DFT results

We ran r²SCAN with HSE06 band edges on a Sb-on-O antisite defect in Sr3SbBO3 (P63/mmc) (at the allowed chemical potentials that minimize its formation energy) and found that its formation energy with Fermi level in mid gap is 3.64 eV.
We ran vdW-DF3-opt2 on Ca3Cu2Pb2P4 (P-3m1) and found that its elongation of the equilibrium shape is 1, its flatness of the equilibrium shape is 4.97, its share of the equilibrium shape on its main form of face is 71 %, its mean surface energy of the equilibrium shape is 0.38 J/m², its formation energy of a 5 nm particle is -0.643 eV per atom and its sphericity of the equilibrium shape is 0.61.
When Mg on Al's site in MgAl2Se4 (R-3m) (in the growth that favours it most) is calculated with r²SCAN+rVV10 with HSE06 band edges (remark: further charges may be stable), the formation energy with Fermi level in mid gap is -0.20 eV.
We ran r²SCAN+U on PdCrF6 (P-1) (at 600 K) and found that its lattice thermal conductivity within one 100 nm grain (a) is 3.9 W/(m K), its lattice thermal conductivity within one 100 nm grain (b) is 3.2 W/(m K) and its lattice thermal conductivity within one 100 nm grain (c) is 4.9 W/(m K).
We ran PET-OMat-S (machine-learned potential) on MnIr2Al3 (P4/mmm) and found that its lowest optical phonon at the zone centre (negative if imaginary) is 92.16 cm⁻¹.
When ZrSi2CGe2 (Imm2) is calculated with PET-OMat-S (machine-learned potential) (remark: without LO-TO splitting), the highest zone-center phonon is 721 cm⁻¹.
We ran DFT-HSE06 on MnGeBr4 (C2/m) and found that its calculated band gap is 3.43 eV.
When a neutral Se vacancy in PdSe (P42/m) (Se-rich) is calculated with DFT-r2SCAN, the formation energy is 2.96 eV.
We ran PET-MAD-S 1.6 (machine-learned potential) on In3GaNSb3 (Pm) and found that its volume is 27.5 Å³ per atom.
When CsCrSe3 (P-1) is calculated with r²SCAN+rVV10, the field gradient Vzz (Cs) is 5.67 ×10²¹ V/m², the field gradient's asymmetry (Cs) is 0.21, the quadrupole coupling size (Cs) is 0.471 MHz, the highest NQR line (Cs) is 0.100 MHz, the field gradient Vzz (Cr) is -6.94 ×10²¹ V/m² and the field gradient's asymmetry (Cr) is 0.42.
When LiCaBi (Pnma) is calculated with DFT-r2SCAN, the calculated least direct gap is 0.93 eV.
When LaMnRu (Imma) is calculated with DFT-r2SCAN, the field gradient Vzz (La) is 11.4 ×10²¹ V/m², the field gradient's asymmetry (La) is 0.06, the quadrupole coupling size (La) is 56.9 MHz, the highest NQR line (La) is 12.2 MHz, the field gradient Vzz (Mn) is -8.09 ×10²¹ V/m² and the field gradient's asymmetry (Mn) is 0.69.
When Na3BaSr2Sb2As (Amm2) is calculated with DFT-HSE06, the calculated least direct gap is 1.58 eV, the calculated band gap with spin-orbit coupling is 1.48 eV and the calculated least direct gap with spin-orbit coupling is 1.48 eV.
When Sc12Co6In (Im-3) is calculated with DFT-r2SCAN, the field gradient Vzz (Sc) is 1.83 ×10²¹ V/m², the field gradient's asymmetry (Sc) is 0.89, the quadrupole coupling size (Sc) is 9.72 MHz, the highest NQR line (Sc) is 1.91 MHz, the field gradient Vzz (Co) is 5.54 ×10²¹ V/m² and the field gradient's asymmetry (Co) is 0.75.
We ran DFT-PBEsol on Nb6Pt3CuNi2 (C2/m) (pressure: 5 GPa) and found that its lowest optical phonon at the zone centre (negative if imaginary) is 89.74 cm⁻¹.
Measurements on CaGeO3 (Pnma) find a shear modulus of 109 GPa (perovskite, isotropic aggregate). When calcium metagermanate perovskite (Pnma) is calculated with BLYP, the isotropic shear modulus is 92.0 GPa, the isotropic Young's modulus is 229 GPa, the isotropic Poisson's ratio is 0.246, the elastic constant C11 is 262 GPa, the elastic constant C12 is 95.1 GPa and the elastic constant C13 is 83.4 GPa.